DFT results

At the r²SCAN+rVV10 level, Ba2Te3 (P-1) shows an average on-site harmonic force constant for barium of 54 N/m and an average on-site harmonic force constant for tellurium of 58 N/m. According to r²SCAN+U, monoclinic SrFe3(P2O7)2 (#14) has an average on-site harmonic force constant for strontium of 90 N/m, an average on-site harmonic force constant for iron of 156 N/m, an average on-site harmonic force constant for phosphorus of 1015 N/m and an average on-site harmonic force constant for oxygen of 356 N/m. According to r²SCAN+U+rVV10, quadruple perovskite Cs4Bi2MnCl12 has an average on-site harmonic force constant for cesium of 20 N/m, an average on-site harmonic force constant for bismuth of 163 N/m, an average on-site harmonic force constant for manganese of 90 N/m and an average on-site harmonic force constant for chlorine of 51 N/m. According to r²SCAN+U, Fe3BO6 (Pnma) has an average on-site harmonic force constant for iron of 262 N/m, an average on-site harmonic force constant for boron of 436 N/m and an average on-site harmonic force constant for oxygen of 261 N/m. According to DFT (r2SCAN), tetragonal TbRh2Ge2 (#139) has an average on-site harmonic force constant for terbium of 77 N/m, an average on-site harmonic force constant for rhodium of 199 N/m and an average on-site harmonic force constant for germanium of 183 N/m. According to DFT (r2SCAN), orthorhombic YBO2Se (#36) has an average on-site harmonic force constant for yttrium of 150 N/m, an average on-site harmonic force constant for boron of 686 N/m, an average on-site harmonic force constant for oxygen of 426 N/m and an average on-site harmonic force constant for selenium of 93 N/m. At the r²SCAN+rVV10 level, Na6MnSe4 (P63mc) shows an average on-site harmonic force constant for sodium of 34 N/m, an average on-site harmonic force constant for manganese of 114 N/m and an average on-site harmonic force constant for selenium of 77 N/m. According to DFT (r2SCAN), La3Sb5O12 (I-43m) has an average on-site harmonic force constant for lanthanum of 199 N/m, an average on-site harmonic force constant for antimony of 305 N/m and an average on-site harmonic force constant for oxygen of 163 N/m. According to DFT (r2SCAN), Y7ScO12 (C2/c) has an average on-site harmonic force constant for yttrium of 256 N/m, an average on-site harmonic force constant for scandium of 202 N/m and an average on-site harmonic force constant for oxygen of 166 N/m. At the r²SCAN+rVV10 level, monoclinic Ba2CaIn2As4 (#12) shows an average on-site harmonic force constant for barium of 53 N/m, an average on-site harmonic force constant for calcium of 69 N/m, an average on-site harmonic force constant for indium of 116 N/m and an average on-site harmonic force constant for arsenic of 93 N/m. According to r²SCAN+rVV10, BaPdSe2 (Cmcm) has an average on-site harmonic force constant for barium of 54 N/m, an average on-site harmonic force constant for palladium of 156 N/m and an average on-site harmonic force constant for selenium of 100 N/m. According to r²SCAN+rVV10, RbCdCl3 (Pnma) has an average on-site harmonic force constant for rubidium of 34 N/m, an average on-site harmonic force constant for cadmium of 90 N/m and an average on-site harmonic force constant for chlorine of 57 N/m. According to DFT (r2SCAN), orthorhombic zinc germanium dinitride has an average on-site harmonic force constant for zinc of 163 N/m, an average on-site harmonic force constant for germanium of 449 N/m and an average on-site harmonic force constant for nitrogen of 313 N/m. According to DFT (r2SCAN), orthorhombic SrP8N14 (#63) has an average on-site harmonic force constant for strontium of 81 N/m, an average on-site harmonic force constant for phosphorus of 802 N/m and an average on-site harmonic force constant for nitrogen of 487 N/m. According to DFT (r2SCAN), monoclinic CuAlTeSe (#9) has an average on-site harmonic force constant for copper of 61 N/m, an average on-site harmonic force constant for aluminum of 148 N/m, an average on-site harmonic force constant for tellurium of 139 N/m and an average on-site harmonic force constant for selenium of 139 N/m. At the DFT (r2SCAN) level, monoclinic Zr2Ti2C3 (#12) shows an average on-site harmonic force constant for zirconium of 252 N/m, an average on-site harmonic force constant for titanium of 249 N/m and an average on-site harmonic force constant for carbon of 216 N/m.